Simulation summary

When Nb₂NaPS₁₀ in C2/c is calculated with r2SCAN+rVV10, the cell volume per atom is 22 A^3/atom.

We ran r2SCAN+rVV10 on C₁₀H₁₆CoN₂O₄S₄ in P2₁/c and found that its cobalt site moment is 2.50 μB.